DFT results

Calculations on Sr3Al2Si2 (Immm, #71) with r2SCAN (remark: without LO-TO splitting) yield a highest phonon wavenumber at q = 0 (without LO–TO splitting) of 400 1/cm.